DFT results

| Compound | Symmetry | Method | Absorption of a small sphere in water (400 to 700 nm) [μm²/μm³] | Absorption of a small sphere in water (700 to 1350 nm) [μm²/μm³] |
|---|---|---|---|---|
| tetragonal Cr2W3V | P4/mmm | r²SCAN | 9.1 | 4.0 |
| ZrPdAu2 | Pmmn | r²SCAN | 12 | 6.1 |